Simulation summary

At the r2SCAN+rVV10 with HSE06 band edges level, a TiSi₂(001) [Cmcm]/TlI(111) Schottky contact (remark: this method failed a lab check: a barrier's change between two metals on one substrate) shows a barrier height Φ_Bp of 1.38 eV.
According to r2SCAN with HSE06 band edges, ErS/Ga₂AsSb(001) (remark: this method failed its lab check; 4f levels left out) has a barrier height Φ_Bp of 0.61 eV.
At the r2SCAN with HSE06 band edges level, crystalline Zr₃Nb/a-Al₂O₃ (remark: a learned potential made the glass; doubtful) shows a barrier height Φ_Bp of 4.821 eV.
According to r2SCAN+rVV10 with HSE06 band edges, a TbTe(100)/K₂MgH₄(001) Schottky contact (remark: this method failed a lab check: a barrier's change between two metals on one substrate; 4f levels left out) has a barrier height Φ_Bp of 3.56 eV.
According to r2SCAN with hybrid band edges, a-Ge₀.₆Hf₀.₄O₁.₂₂N₀.₅₂ deposited on 4H-SiC (remark: a learned potential made the glass) has a valence band offset (VBO, hole barrier) of 1.209 eV.
At the r2SCAN with HSE06 band edges level, ReZr/a-SiO₂ (remark: a learned potential made the glass; doubtful) shows a barrier height Φ_Bp of 5.582 eV.
According to r2SCAN with HSE06 band edges, crystalline CrNb/a-Al₂O₃, with 7 interfacial O atoms per nm² (remark: a learned potential made the glass; doubtful) has a barrier height Φ_Bp of 4.046 eV.
At the r2SCAN with HSE06 band edges level, crystalline HfTiN₂/a-HfO₂, with 2 interfacial O atoms per nm² (remark: a learned potential made the glass; doubtful) shows a barrier height Φ_Bp of 3.854 eV.
At the r2SCAN with HSE06 band edges level, Sn₃Pt/a-Al₂O₃ (remark: a learned potential made the glass; doubtful) shows a barrier height Φ_Bp of 4.07 eV.
At the r2SCAN with hybrid band edges level, a-Si₀.₆Sn₀.₄O₂ deposited on GaN (remark: a learned potential made the glass) shows a valence band offset (VBO, hole barrier) of 2.74 eV.
According to r2SCAN with HSE06 band edges, crystalline W on amorphous Al2O3 (remark: a learned potential made the glass; doubtful) has a barrier height Φ_Bp of 3.88 eV.
At the r2SCAN with HSE06 band edges level, crystalline W₃Al/a-ZrO₂, with 4.5 interfacial O atoms per nm² (remark: a learned potential made the glass; doubtful) shows a barrier height Φ_Bp of 3.888 eV.
According to r2SCAN with hybrid band edges, a-Ti₀.₉Zr₀.₁O₂ deposited on 4H-SiC (remark: a learned potential made the glass) has a valence band offset (VBO, hole barrier) of 2.01 eV.
According to r2SCAN with HSE06 band edges, crystalline HfZrN₂/a-HfO₂, with 2 interfacial O atoms per nm² (remark: a learned potential made the glass; doubtful) has a barrier height Φ_Bp of 3.951 eV.
According to r2SCAN with HSE06 band edges, crystalline CrMo/a-Al₂O₃, with 4.5 interfacial O atoms per nm² (remark: a learned potential made the glass; doubtful) has a barrier height Φ_Bp of 4.073 eV.
At the r2SCAN with HSE06 band edges level, crystalline Ta3Ti on amorphous ZrO2 with 4.5 O/nm² between them (remark: a learned potential made the glass; doubtful) shows a barrier height Φ_Bp of 4.102 eV.
At the r2SCAN with HSE06 band edges level, Al₃Ba/a-Al₂O₃ (remark: a learned potential made the glass; doubtful) shows a barrier height Φ_Bp of 5.05 eV.
According to r2SCAN with HSE06 band edges, largely disordered MoPb on amorphous Al2O3 with 2 O/nm² between them (remark: a learned potential made the glass; doubtful) has a barrier height Φ_Bp of 4.058 eV.
According to r2SCAN with HSE06 band edges, crystalline Mo₃WC₄/a-HfO₂, with 7 interfacial O atoms per nm² (remark: a learned potential made the glass; doubtful) has a barrier height Φ_Bp of 3.46 eV.
According to r2SCAN with HSE06 band edges, Yb₃Ge₅/Ge(001) has a barrier height Φ_Bp of 0.40 eV.
According to r2SCAN with hybrid band edges, a-Sc₀.₆La₀.₄O₁.₅ deposited on 4H-SiC (remark: a learned potential made the glass) has a valence band offset (VBO, hole barrier) of 1.817 eV.
At the r2SCAN with HSE06 band edges level, crystalline Re/a-HfO₂, with 2 interfacial O atoms per nm² (remark: a learned potential made the glass; doubtful) shows a barrier height Φ_Bp of 3.562 eV.
According to r2SCAN with hybrid band edges, amorphous AlSmO3 on GaN (remark: a learned potential made the glass; 4f levels left out) has a valence band offset (VBO, hole barrier) of 1.169 eV.
At the r2SCAN with HSE06 band edges level, crystalline Ti₃AlC₄/a-Al₂O₃, with 2 interfacial O atoms per nm² (remark: a learned potential made the glass; doubtful) shows a barrier height Φ_Bp of 4.797 eV.